Calculated properties

Sr2Ni2GeN (Immm) | r2SCAN | magnetisation: 0.11 T | spin polarisation at Fermi level: -48 %
CoNiPt (P21/m) | r2SCAN | quadrupole coupling size (Co): 9.44 MHz | field gradient Vzz (Ni): 0.65 ×10²¹ V/m²
Ba8Ag (I4/mmm) | r2SCAN (remark: metallic, and in good metals electrons carry most of the heat) | bulk over shear modulus: 1.66 | longitudinal sound speed: 2.05 km/s | transverse sound speed: 1.18 km/s | mean sound speed: 1.31 km/s | Debye temperature: 102 K | minimum lattice thermal conductivity: 0.17 W/(m K)
Y2Ba9Si6O24 (01-15) (R-3, #148) | r2SCAN (remark: perhaps lowered by a distortion) | surface energy: 0.94 J/m²
trigonal Y2O2S, substitutional Cr impurity at the Y site, in the growth that favours it most | r²SCAN with HSE06 band edges | formation energy with Fermi level in mid gap: 2.00 eV
Pt2MnZr (I-4m2, #119) | r2SCAN | volume: 16.4 Å³ per atom
Zn8TeSe7 (F-43m, #216), neutral vacant Se site, site 24g at 0.5 0.25 0.25, Se-rich | r2SCAN | formation energy: 3.62 eV
Zr5Ge3O (P-31m, #162), substitutional Hf impurity at the Zr site (8-fold site), 1 in 30 | PET-OMat-S (machine-learned potential) | substitution energy: 0.26 eV
AlSr2O4 (I4/mmm, #139) | SevenNet-0 (machine-learned potential) | bulk modulus: 118 GPa
L21 InAu2Dy | r2SCAN | shear modulus: 24.1 GPa | Young's modulus: 67.2 GPa | Poisson ratio: 0.39 | density: 13.4 g/cm³ | hydrostatic bulk modulus: 104 GPa | universal anisotropy index: 1.3
Sn3Bi2Te2S4 (R-3m, #166), 119Sn Mössbauer parameters | r²SCAN+rVV10 | mean isomer shift against CaSnO3 or SnO2: 3.83 mm/s
MnRbI3 (P-1, #2) | r²SCAN+U+rVV10 | Curie Weiss temperature: -108 K